Calculated properties

TaWCN (Pmm2)
functional: r2SCAN meta-GGA
calculated density: 15.29 g/cm³
E_compound − E_competing phases: 46 meV/atom
atomization energy per atom: 7.80 eV per atom
density of states at the Fermi energy: 0.07 per eV per atom